[rVV10] SnCl₂ (space group #12), under biaxial strain of +2.4% in the (100) plane, other dimensions fixed: E(ε) − E(0) = 5.504 meV per atom, avg. in-plane stress (+ = tension) = 1.253 GPa
[PET-MAD-S 1.6 (machine-learned potential)] GaAl₂As₃ (space group #119), [001] axis strained by +2%, remaining dimensions unchanged: E(ε) − E(0) = 2.950 meV per atom, uniaxial stress (tension positive) = 2.046 GPa
[PET-MAD-S 1.6 (machine-learned potential)] LaCo2B2 (space group I4/mmm), +3% uniaxial strain along [001], other dimensions held: E(ε) − E(0) = 7.627 meV per atom, uniaxial stress (tension positive) = 6.029 GPa
[MS-PBEl] MgB₄ (space group #62), under biaxial strain of +3.6% in the (001) plane, other dimensions fixed: E(ε) − E(0) = 25.69 meV per atom, avg. in-plane stress (+ = tension) = 12.07 GPa
[r²SCAN+D3(BJ)] SnSSe (space group P63mc), +2% biaxial strain in the (0001) plane: E(ε) − E(0) = 8.424 meV per atom, avg. in-plane stress (+ = tension) = 2.688 GPa
[r2SCAN] Cd₃ZnSTe₃ (space group #160), under biaxial strain of +3% in the (112̄0) plane, other dimensions fixed: E(ε) − E(0) = 17.41 meV per atom, avg. in-plane stress (+ = tension) = 2.808 GPa
[SevenNet-l3i5 (machine-learned potential)] Hf₂Pt₂ZnHg (space group #12), (001)-plane biaxial strain: -0.8%: E(ε) − E(0) = 1.048 meV per atom, avg. in-plane stress (+ = tension) = -1.137 GPa
[PET-OMAD-S (machine-learned potential)] SnHfO₃ (space group #160), (0001)-plane biaxial strain: -4.5%: E(ε) − E(0) = 53.01 meV per atom, avg. in-plane stress (+ = tension) = -13.48 GPa
[GFN1-xTB (tight binding)] ordered Ge₀.₈₇₅Si₀.₁₂₅ (space group #115), (001)-plane biaxial strain: -1.6%: E(ε) − E(0) = 4.240 meV per atom, avg. in-plane stress (+ = tension) = -1.772 GPa
[Tersoff (force field)] β-cristobalite SiO₂ (space group #122), under biaxial strain of +4.5% in the (100) plane, other dimensions fixed: E(ε) − E(0) = 36.39 meV per atom, avg. in-plane stress (+ = tension) = 7.659 GPa
[r2SCAN] Ba₂InO₃Br (space group #129), (001)-plane biaxial strain: +1%: E(ε) − E(0) = 1.827 meV per atom, avg. in-plane stress (+ = tension) = 1.430 GPa
[rVV10] In₂Ga₂S₃Se (space group #160), (0001)-plane biaxial strain: +1%: E(ε) − E(0) = 1.443 meV per atom, avg. in-plane stress (+ = tension) = 0.879 GPa
[GFN1-xTB (tight binding)] rock salt PbTe (space group #225), +3.6% strain applied along the [111] axis: E(ε) − E(0) = 4.921 meV per atom, uniaxial stress (tension positive) = 1.455 GPa
[r2SCAN] β-TaNO (space group #14), under +2.25% shear between [001] and [010]: E(ε) − E(0) = 1.932 meV per atom, σ_shear = 2.575 GPa
[MACE-MPA-0 (machine-learned potential)] C40 TaSi2 (space group P6422), +2% uniaxial strain along [11-20], other dimensions held: E(ε) − E(0) = 8.053 meV per atom, uniaxial stress (tension positive) = 8.749 GPa
[MACE-MPA-0 (machine-learned potential)] TaB (space group Cmcm), +4.5% shear strain between [100] and [010]: E(ε) − E(0) = 18.31 meV per atom, σ_shear = 11.49 GPa